Simulation summary

Formula  Symmetry  Theory  Result
Si2N2O  Cmc21  MACE-MPA-0 (machine-learned potential)  unit-cell volume (Z = 4) 243.9 Å³
Rh(NO2)3  R-3  r²SCAN  unit-cell volume (hexagonal axes) 687.0 Å³; number of atoms in the cell 60; volume per atom 11.45 Å³
Sr2CdI6  C2/m  r2SCAN+rVV10  unit-cell volume 762.8 Å³; number of formula units Z 2; volume per atom 42.38 Å³
B2 ScPt  -  r²SCAN  unit-cell volume 35.44 Å³; number of atoms in the cell 2
LiNbTe2  P63/mmc  HSE  unit-cell volume (8 atoms) 178.7 Å³
Cd3IrO6  P21/c  r²SCAN  unit-cell volume (20 atoms) 247.6 Å³; volume per atom 12.38 Å³
Mg3Hg2Be5F20  Fddd  r²SCAN  unit-cell volume (240 atoms) 2578 Å³
Ga5SbAs4  R3m  DFT-LDA  unit-cell volume (hexagonal axes) 710.0 Å³; number of atoms in the cell 30
HfSnH4  R-3m  GGA-PBEsol  unit-cell volume (hexagonal axes) 196.0 Å³; number of atoms in the cell 18; volume per atom 10.89 Å³
LiPd3  Pm-3m  GGA-PBE  unit-cell volume 58.52 Å³; number of formula units Z 1; volume per atom 14.63 Å³
HgScPuO6  P-31c  r²SCAN  unit-cell volume (18 atoms) 248.0 Å³
TiMoCo2Si2  P21/m  GGA-PBEsol  unit-cell volume (Z = 2) 149.7 Å³